Simulation summary

| Compound | Symmetry | Functional | Result |
|---|---|---|---|
| InAu2RhLa4 | R-3m | MACE-MPA-0 (machine-learned potential) | unit cell volume (hexagonal axes) 651.9 Å³; number of formula units Z 3 |
| Zr5Bi5Se16 | Cm | rev-vdW-DF2 | volume of the conventional unit cell (52 atoms) 1406 Å³ |
| GaBe2Ni2 | I4/mmm | DFT (r2SCAN) | cell volume (10 atoms) 99.20 Å³ |
| AgCuHgSiTe4 | I-4 | DFT (r2SCAN) | cell volume 475.4 Å³; number of formula units Z 2 |